Calculated properties

Within rev-vdW-DF2, Ge3As2Te6 in Cm, #8 is found to have a magnetic moment of 0.00 μB per formula unit.